Calculated properties

HfZrTi2Ge2Si6 (space group C2) by GGA-PBEsol → conventional cell volume (24 atoms) 368.0 Å³
Pt2AlO6 (space group P42/mnm) by r²SCAN → unit cell volume 182.9 Å³, number of atoms in the cell 18
NaSr4Ca10B5N15 (space group P4/m) by r²SCAN → unit cell volume (Z = 1) 543.2 Å³
SbCl3·H2O (space group P21/m) by r2SCAN+D4 → volume of the conventional unit cell (14 atoms) 279.2 Å³
ZnHg3Te4 (space group Cm) by MACE-MPA-0 (machine-learned potential) → unit cell volume 561.2 Å³, number of formula units Z 2
NaInPI (space group R3m) by GGA-PBE → conventional cell volume (hexagonal axes, Z = 3) 346.2 Å³
Ti2Ta2Ni2C (space group I-4m2) by GGA-PBE → unit cell volume 767.2 Å³, number of formula units Z 8
CsRhF6 (space group R-3) by DFT-LDA → volume of the conventional unit cell (hexagonal axes) 360.8 Å³, number of formula units Z 3
Ta2Nb2MoRuN6 (space group P-6) by r²SCAN → unit cell volume 135.8 Å³, number of formula units Z 1
VO2(B) by r²SCAN → unit cell volume 270.5 Å³, number of atoms in the cell 24
Ru11Si5 (space group Pm-3m) by HISS (remark: doubtful: the cell isn't fully relaxed) → unit cell volume (Z = 1) 209.5 Å³, volume per atom 13.10 Å³
Ti2Ni2In (space group P4/mbm) by GGA-PBEsol → unit-cell volume (10 atoms) 144.5 Å³
Ni3Pt2Ga10 (space group R-3m) by r²SCAN → cell volume (hexagonal axes) 713.2 Å³, number of formula units Z 3, volume per atom 15.85 Å³
Cd5Pb3Sn2Se4Te6 (space group C2) by PET-OMAD-S (machine-learned potential) → unit-cell volume 1110 Å³, number of formula units Z 2
LiAlGeSe4 (space group I-4) by r2SCAN+rVV10 → unit cell volume 339.9 Å³, number of formula units Z 2
WSSe (space group P-3m1) by CHGNet 0.3.0+D3(BJ) (machine-learned potential) → cell volume V 112.3 Å³, number of atoms in the cell 6
MgAl4S7 (space group F-43m) by r²SCAN → volume of the conventional unit cell (Z = 4) 1131 Å³
GeMg4O5 (space group I4/mmm) by r²SCAN → unit cell volume (Z = 2) 204.5 Å³
MgZn4O5 (space group I-4) by r²SCAN → cell volume V (20 atoms) 236.0 Å³
Be7B2C3 (space group R3m) by r²SCAN → volume of the conventional unit cell (hexagonal axes, 36 atoms) 243.4 Å³
LaIrPdGa2 (space group P4/nmm) by PET-OMAD-S (machine-learned potential) (remark: doubtful: it relaxed to a cell whose proportions differ from the given one's by over 8%) → unit cell volume (Z = 2) 188.4 Å³
HfAuSi2 (space group P4/nmm) by GGA-PBEsol → volume of the unit cell (8 atoms) 131.3 Å³
fluorite-type SrCl2 (space group Fm-3m) by r2SCAN+D3(BJ) → unit cell volume 336.4 Å³, number of atoms in the cell 12
TaMo (space group R-3m) by PET-OMAD-S (machine-learned potential) → volume of the conventional unit cell (hexagonal axes) 392.3 Å³, number of formula units Z 12, volume per atom 16.35 Å³